Computed values

rhombohedral Li$_3$LaC$_3$N$_6$ (R3c)
functional: r2SCAN+U ΔSCF, scaled to measurement
estimated lowest 4f→5d absorption energy of Ce³⁺: 3.23 eV

orthorhombic CdSr$_2$As$_2$ (Cmc2$_1$), positive charge carriers (holes)
functional: r2SCAN with spin–orbit coupling
remark: The undoped crystal's own electrons and holes change the coefficient by 10 μV/K or more up to 10¹⁸ per cm³ at 900 K, and the second set's often at heavier doping and lower temperature too. Those values hang on the gap, and on giving electrons and holes the same relaxation time. r2SCAN usually makes a gap too narrow. HSE06 gives these bands a gap of 1.19 eV
thermopower S with 1e+18 carriers/cm³ at 900 K: 605 uV/K
thermopower S with 1e+19 carriers/cm³ at 900 K: 426 uV/K
thermopower S with 1e+20 carriers/cm³ at 900 K: 243 uV/K
thermopower S with 1e+21 carriers/cm³ at 900 K: 106 uV/K

tetragonal Al$_2$PtMo (P4/mmm)
functional: WC
DOS near E$_F$ (about ±0.2 eV): 0.697 states/eV per atom
Fermi-surface average of v$_F$: 3.430 10⁵ m/s

orthorhombic Zn$_3$AuTi$_4$ (Pmma)
functional: r2SCAN meta-GGA
volume magnetization μ$_{0M}$: 0.39 T
spin polarization at the Fermi level: 6 %

tetragonal Al$_4$CuNi$_3$Y$_2$ (P$\bar{4}$m2)
functional: r2SCAN meta-GGA
shear modulus: 26.7 GPa
modulus of elasticity in tension: 74.1 GPa
Poisson ratio: 0.39
mass density: 5.30 g/cc
bulk modulus under hydrostatic loading: 112 GPa
universal anisotropy index A^U: 0.77

orthorhombic Ga$_2$RuLa (Pnma)
functional: r2SCAN meta-GGA
5d-projected local density of states at the Fermi level per eV per lanthanum atom: 0.21
4f-projected local density of states at the Fermi level per eV per lanthanum atom: 0.046
4d-projected local density of states at the Fermi level per eV per ruthenium atom: 0.28
4s-projected local density of states at the Fermi level per eV per gallium atom: 0.008
4p-projected local density of states at the Fermi level per eV per gallium atom: 0.13

monoclinic BiSn$_3$Rh$_4$ (Pm)
functional: r2SCAN meta-GGA
shear modulus: 48.1 GPa
modulus of elasticity in tension: 128 GPa
Poisson ratio: 0.33
mass density: 10.6 g/cc
bulk modulus under hydrostatic loading: 121 GPa
universal anisotropy index A^U: 1.8

Pm-3m Ni3Si(111) on Fm-3m Ag(111)
functional: r2SCAN+rVV10
interface separation energy: 2.72 J/m^2
smallest cross-interface atomic separation: 2.47 Å
work function difference (Ni$_3$Si minus Ag): 0.557 eV

orthorhombic NiVTa (2 1 1) (Amm2), NM calculation
functional: r2SCAN meta-GGA
surface formation energy: 2.98 J/m^2

monoclinic AcTl$_5$Se$_4$ (C2/m)
functional: r2SCAN+rVV10
electron effective mass m$_e$* along the b direction: 0.25 m_0
electron effective mass at 17° from the normal to the ab plane: 0.28 m_0
effective electron mass at 17° to the a direction: 0.60 m_0

trigonal WVCN (P3m1), -1.6% uniaxial strain parallel to [1$\bar{1}$00]
functional: DFT-LDA
DOS near E$_F$ (about ±0.2 eV): 0.552 states/eV per atom

HfNbTe4 (C2/m)
functional: HSE06 hybrid DFT
computed band gap: 0.00 eV

orthorhombic Cu$_2$Tl$_2$CsF$_7$ (Immm)
functional: r2SCAN meta-GGA
energy above hull (E$_{hull}$): 41 meV per atom
cohesive energy per atom: 3.62 eV per atom
mass density: 6.82 g/cc
E$_{form}$ (SOC): -2.022 eV per atom

Mg3WN3 (Cmcm), electrons
functional: r2SCAN with spin–orbit coupling
remark: The undoped crystal's own electrons and holes change the coefficient by 10 μV/K or more up to 10²⁰ per cm³ at 300 K, up to 10²⁰ at 600 K and up to 10²¹ at 900 K, and the second set's often at heavier doping and lower temperature too. Those values, of which some even have their sign reversed, hang on the overlap, and on giving electrons and holes the same relaxation time. r2SCAN can close a real gap
thermopower S with 1e+18 carriers/cm³ at 600 K: -3 uV/K
thermopower S with 1e+19 carriers/cm³ at 600 K: -3 uV/K
thermopower S with 1e+20 carriers/cm³ at 600 K: -4 uV/K
thermopower S with 1e+21 carriers/cm³ at 600 K: 5 uV/K

rhombohedral Os$_3$Ba$_2$RbO$_{12}$ (R$\bar{3}$m)
functional: r2SCAN meta-GGA
Fermi-level DOS including spin-orbit effects: 0.12 per eV per atom

orthorhombic CaKF$_3$ (Pnma), substitutional lanthanum impurity at the calcium site
functional: r2SCAN with HSE06 band edges
photoluminescence linewidth at 300 K for recombination of a valence-band hole with the defect in charge state 0: 0.78 eV